## Sn2FrCl5 (I4/mcm, No. 140)
r2SCAN+rVV10 results
energy above the convex hull: 0.0 meV per atom
D_calc: 4.27 g/cm^3
formation energy per atom including spin-orbit coupling: -1.519 eV per atom

## AlCuBa2F9 (P21, No. 4)
r2SCAN+U results
energy above the convex hull: 16 meV per atom
D_calc: 4.90 g/cm^3

## Zn2Cd3TeSe4 (Imm2, No. 44)
r2SCAN+rVV10 results
energy above the convex hull: 29 meV per atom
atomization energy per atom: 2.76 eV per atom
D_calc: 5.64 g/cm^3
formation energy per atom including spin-orbit coupling: -0.693 eV per atom

## NbAgTl2Se4 (Fddd, No. 70)
r2SCAN+rVV10 results
energy above the convex hull: 4 meV per atom
atomization energy per atom: 3.78 eV per atom
D_calc: 6.62 g/cm^3
formation energy per atom including spin-orbit coupling: -0.561 eV per atom

## CdCaBaSe3 (Cmcm, No. 63)
r2SCAN+rVV10 results
energy above the convex hull: 40 meV per atom
atomization energy per atom: 4.11 eV per atom
D_calc: 5.14 g/cm^3

## C16H26Cl2N4O4Pt (P-1, No. 2)
r2SCAN+rVV10 results
energy above the convex hull: 294 meV per atom
atomization energy per atom: 4.40 eV per atom
D_calc: 2.10 g/cm^3
formation energy per atom including spin-orbit coupling: -0.189 eV per atom

## Cr2MgCuBa2F14 (C2/c, No. 15)
r2SCAN+U results
energy above the convex hull: 23 meV per atom
D_calc: 4.70 g/cm^3

## BaAg2HfSe4 (I222)
r2SCAN+rVV10 results
energy above the convex hull: 91 meV per atom
atomization energy per atom: 4.43 eV per atom
D_calc: 6.36 g/cm^3
formation energy per atom including spin-orbit coupling: -1.168 eV per atom